Calculated properties

## CdHg₂SSe₂ [P3m1, no. 156]
r2SCAN+rVV10 results
shear modulus of elasticity: 13 GPa
E: 37 GPa

## a-Ta₀.₆Nb₀.₄O₂.₅/Si₃Ge stack
r2SCAN with hybrid band edges results
remark: a learned potential made the glass; this method failed its lab check
conduction-band offset ΔEc (Ta₀.₆Nb₀.₄O₂.₅ relative to Si₃Ge): 0.557 eV
valence-band offset ΔEv (barrier for holes): 3.958 eV

## Ga₂Ti₂W [P4/mbm, no. 127]
DFT-r2SCAN results
average Bader volume per Ti atom: 10.5 Å3
average Bader volume per W atom: 22.0 Å3
average Bader volume per Ga atom: 17.4 Å3

## La₂Se₄SrY [P2/m, no. 10]
r2SCAN+rVV10 results
maximum ρλ over the transport axes: 19.9 ×10⁻¹⁶ Ω m²

## C₁₃H₁₈N₂OS [Cc, no. 9]
r2SCAN+rVV10 results
K/G: 2.34
longitudinal sound velocity: 3.70 km s⁻¹
transverse sound velocity: 1.93 km s⁻¹
mean acoustic wave velocity: 2.16 km s⁻¹
Debye characteristic temperature: 313 K
minimum lattice contribution to the thermal conductivity: 0.99 W/(m K)

## ClRe₃Te₄ [P-1, no. 2]
r2SCAN+rVV10 results
electron occupation of the 3p subshell per chlorine atom: 5.5
occupied Cl 3p band center relative to the valence band maximum: -3.24 eV

## InO₆Sr₂Ta [C2/m, no. 12], strontium on the indium site (Sr_In)
r2SCAN with HSE06 band edges results
number of unpaired electrons per defect of charge +1: 0.00
number of unpaired electrons per defect of charge 0: 1
number of unpaired electrons per defect of charge -1: 0.00

## AgRhZr₄ [P4/mmm, no. 123]
DFT-r2SCAN results
CIELAB lightness L*: 81
a*: -1
b* value: 1
chroma (C*ab): 1